DFT results

Yb-Fe-Al compound YbFe$_{2}$Al$_{10}$ (Cmcm) / r2SCAN / bulk modulus B$_{0}$: 99 GPa